- Ta<sub>2</sub>ZnZr in P4/nmm: r²SCAN unit-cell volume (80 atoms) 1457 Å³
- FeRu in P4/mmm: PET-OMat-S (machine-learned potential) unit-cell volume (2 atoms) 24.45 Å³, volume per atom 12.22 Å³